First-principles data

Co$_2$Fe$_2$Mn [#12] was studied in PBE, where its unit cell volume (Z = 2) equals 116.7 Å³ and its volume per atom equals 11.67 Å³.